Calculations on GaMn₂W(110) (P4/mmm) (film thickness 6.3 Å) with PBEsol+DMFT yield an electronic heat capacity coefficient γ of 39.368 mJ/(mol K²).